DFT results

formula & symmetry & method & result \\
\hline
CuOsCa$_2$O$_6$ & #225 & MACE-MPA-0 (machine-learned potential) & unit-cell volume (Z = 4) 490.7 Å³ \\
MnTi$_2$C$_2$ & #127 & DFT (PBE) & cell volume 95.30 Å³; number of formula units Z 2; volume per atom 9.530 Å³ \\
ZnSiN$_2$ & #160 & DFT (r2SCAN) & unit cell volume (hexagonal axes, Z = 3) 125.8 Å³; volume per atom 10.48 Å³ \\
Hf$_3$GeO$_8$ & #121 & hybrid DFT (HSE06) & unit cell volume 259.0 Å³; number of atoms in the cell 24 \\